DFT results

Er(SeO3)F (P21/c), at 300 K; r2SCAN; cubic anharmonic force as a percentage of the harmonic force at classical thermal displacements: 15; four-phonon share of heat-carrying phonon scattering in per cent: 6; coherence contribution to lattice thermal conductivity in percent: 10
SiSeS (Cmmm), at 600 K; r²SCAN+rVV10; cubic anharmonic force as a percentage of the harmonic force at classical thermal displacements: 22; four-phonon share of heat-carrying phonon scattering in per cent: 30; coherence contribution to lattice thermal conductivity in percent: 4
GdBi2O4I (P4/mmm), at 600 K; r2SCAN; cubic anharmonic force as a percentage of the harmonic force at classical thermal displacements: 22; four-phonon share of heat-carrying phonon scattering in per cent: 20; coherence contribution to lattice thermal conductivity in percent: 11
monoclinic silicon pyrophosphate (P21/c), at 600 K; r2SCAN; cubic anharmonic force as a percentage of the harmonic force at classical thermal displacements: 16; four-phonon share of heat-carrying phonon scattering in per cent: 15; coherence contribution to lattice thermal conductivity in percent: 32